Calculated properties

PBEsol + SOC predicts that BaPt5 (P6/mmm, no. 191) has a phonon energy below which half of the resistivity at 77 K lies of 9.9 meV.
r2SCAN gives LaCu2Si2 (I4/mmm, no. 139) a phonon energy below which half of the resistivity at 77 K lies of 13 meV.
PBEsol + SOC gives Hf2ZrC2 (R-3m, no. 166) a phonon energy below which half of the resistivity at 77 K lies of 16 meV.
r2SCAN gives CaLaCu4 (Immm, no. 71) a phonon energy below which half of the resistivity at 77 K lies of 9.4 meV.